Simulation summary

* Fe₂CaSi₂ in I4/mmm, #139: DFT (r2SCAN) ΔEf -0.35 eV/atom
* AuY₄AsSe₂ in Imma, #74: BEEF-vdW (remark: doubtful: it includes the strain energy of another functional's geometry) ΔEf -1.42 eV/atom